DFT (r2SCAN) run on L12 Ni3Sn (Pm-3m) (remark: doubtful: two programs disagree under PBEsol) finished: direction-averaged Drude plasma frequency = 1.705 eV